* MoFeP(210) surface (Pnma): RPBE adsorption energy of whole N2 in RPBE -0.35 eV
* ScHf3Si4(012) surface (Pm): RPBE adsorption energy of whole N2 in RPBE -0.39 eV